Simulation summary

## rhombohedral GeSe (R3m, rhombohedral)
LDA results
unit cell volume (hexagonal axes, 6 atoms): 127.1 Å³
volume per atom: 21.19 Å³

## CsNbB<sub>2</sub>O<sub>6</sub> (Pmn2<sub>1</sub>, orthorhombic)
r2SCAN+D4 results
unit cell volume: 292.6 Å³
number of formula units Z: 2

## GdNiAs (P6<sub>3</sub>/mmc, hexagonal)
r²SCAN results
unit cell volume (Z = 4): 222.8 Å³
volume per atom: 18.57 Å³

## PbMgSn<sub>3</sub>Se<sub>2</sub>Te<sub>3</sub> (Amm2, orthorhombic)
PET-OMat-S (machine-learned potential) results
unit cell volume: 1224 Å³
number of formula units Z: 4

## Cd2Hg3Te5 (I-4m2)
PET-OMat-S+D3(BJ) (machine-learned potential) results
unit cell volume: 700.3 Å³
number of atoms in the cell: 20

## CuB2O4 (C2/c)
HSE06 results
remark: not the ground state
cell volume: 225.6 Å³
number of atoms in the cell: 28

## wurtzite Si<sub>0.5</sub>Ge<sub>0.5</sub> (P6<sub>3</sub>mc, hexagonal)
PBE results
unit cell volume: 87.57 Å³
number of atoms in the cell: 4

## TiNF (R-3m, rhombohedral)
r2SCAN+D4 results
unit-cell volume (hexagonal axes): 187.9 Å³
number of formula units Z: 6
volume per atom: 10.44 Å³

## Sm<sub>3</sub>YRh<sub>4</sub> (Im-3m, cubic)
HSE06 results
cell volume V (Z = 2): 339.7 Å³

## Pt3Ga2 (R-3)
PBEsol results
conventional cell volume (hexagonal axes): 494.7 Å³
number of formula units Z: 6
volume per atom: 16.49 Å³

## BaPb<sub>2</sub>Te<sub>3</sub> (P-3m1, trigonal)
AM05 results
conventional cell volume (Z = 1): 219.9 Å³
volume per atom: 36.65 Å³

## B1 KBr
SCAN results
cell volume V: 283.0 Å³
number of formula units Z: 4
volume per atom: 35.38 Å³